Calculated properties

| Compound | Space group | Method | E_above_hull [meV atom⁻¹] | Crystal binding energy relative to isolated atoms [eV per atom] | Mass per unit volume [g/cm³] | Formation energy per atom including spin-orbit coupling [eV per atom] |
|---|---|---|---|---|---|---|
| Na3LiNp2Te6 | C2/m | r2SCAN+rVV10 | 46 | 3.64 | 5.88 | -1.134 |